CuTe2 (#205) / r²SCAN / phonon energy ħω below which 50% of the resistivity ρ(77 K) arises: 7.9 meV
YRhSi (Pnma) / r²SCAN / phonon energy ħω below which 50% of the resistivity ρ(77 K) arises: 14 meV
PdSbTe (P213) / PBEsol+SOC / phonon energy ħω below which 50% of the resistivity ρ(77 K) arises: 9.4 meV